| compound | symmetry | functional | slope of ln(magnetic moment) vs. ln(volume) | bulk modulus under hydrostatic loading [GPa] |
|---|---|---|---|---|
| FePt2Zn | Pmmm | r2SCAN | 0.26 | 207 |
| strontium manganese tantalum nitride SrMnTa2N4 | Cmcm | r2SCAN | 1.52 | 203 |
| V-Mn-Pd compound VMn3Pd12 | P4/mmm | r2SCAN | 0.64 | 166 |
| Fe3V5O16 | P2 | r²SCAN+U | 0.21 | 208 |
| Hf-Co-Cu-Al compound Hf2CoCu3Al2 | P3m1 | r2SCAN | 3.15 | 144 |
| Sc-Co-Ru compound Sc3CoRu2 | P4/mmm | r2SCAN | 2.09 | 129 |
| Zr2Ti2Co2In5 | P2/m | r2SCAN | 3.37 | 99.5 |
| niobium manganese silicide Nb2Mn3Si | P63/mmc | r2SCAN | 2.26 | 179 |